Simulation summary

PBEsol run on InO in I4/mmm finished: unit-cell volume (8 atoms) = 144.0 Å³
r²SCAN+U+rVV10 run on FeWCl6 in Cm finished: unit-cell volume (32 atoms) = 785.9 Å³, volume per atom = 24.56 Å³
PBEsol run on CrMnIr4 in Pmmn finished: unit-cell volume (Z = 2) = 158.4 Å³, volume per atom = 13.20 Å³
r²SCAN+SOC run on RbKBaSnI6 in R3 finished: unit-cell volume (hexagonal axes, 30 atoms) = 1511 Å³, volume per atom = 50.37 Å³
HSEsol run on Cd11Zn4AlPTe15 in Cm finished: unit-cell volume (Z = 2) = 2006 Å³, volume per atom = 31.35 Å³
r2SCAN run on Ba2RhCu3Sb4 in P-4m2 finished: unit-cell volume = 236.1 Å³, number of formula units Z = 1
SevenNet-0 (machine-learned potential) run on GeHfO4 in Cmmm finished: unit-cell volume (12 atoms) = 134.4 Å³, volume per atom = 11.20 Å³
PBE run on B2 titanium nickelide finished: unit-cell volume (2 atoms) = 27.25 Å³
PBEsol run on LiPSe2 in C2/m finished: unit-cell volume (Z = 4) = 315.0 Å³
r2SCAN run on In3Ga2AsSb4 in Imm2 finished: unit-cell volume (20 atoms) = 625.7 Å³
PET-OMat-S (machine-learned potential) run on Ga3AlN2AsP in Cm finished: unit-cell volume = 260.5 Å³, number of atoms in the cell = 16, volume per atom = 16.28 Å³
SevenNet-l3i5 (machine-learned potential) run on Lu2Cu2Co2AsP3 in C2 finished: unit-cell volume = 290.7 Å³, number of formula units Z = 2
PBEsol run on Mg2Cd2HgSe5 in R3m finished: unit-cell volume (hexagonal axes) = 826.8 Å³, number of formula units Z = 3
r2SCAN run on Y2Ag in P4/mmm finished: unit-cell volume (6 atoms) = 163.7 Å³
r²SCAN+U run on La2MgCoO6 in P21/c finished: unit-cell volume (20 atoms) = 229.4 Å³
PBE run on K2MoCl3Br3 in R3m finished: unit-cell volume (hexagonal axes) = 832.5 Å³, number of formula units Z = 3, volume per atom = 30.83 Å³